r²SCANh gives Cs4In4Si4O15 (space group P1) a calculated direct gap Eg^dir of 3.13 eV and a crystallographic density Dx of 4.84 g cm⁻³.
HSE06 hybrid DFT gives Cs2(O2)Br (space group C2/m) a calculated direct gap Eg^dir of 2.74 eV.